| Compound | Symmetry | Functional | Remark | Result | experiment |
|---|---|---|---|---|---|
| Cs | No. 229 | vdW-DF2 | from a calculation that gave no moduli | elastic constant C11 2.4 GPa; elastic constant C12 2.3 GPa; elastic constant C13 2.3 GPa; elastic constant C33 2.4 GPa; elastic constant C44 1.4 GPa; elastic constant C66 1.4 GPa | C11 2.47 GPa (bcc), C12 2.06 GPa (cubic, single crystal, 78 K), C44 1.44 GPa (bcc, single crystal, 280 K) |
| TiNb2Ga | No. 123 | PET-OMat-S (machine-learned potential) | doubtful: the cell is unstable against strain in DFT | elastic constant C11 140.4 GPa; elastic constant C12 166.2 GPa; elastic constant C13 97.92 GPa; elastic constant C33 189.3 GPa; elastic constant C44 50.48 GPa | - |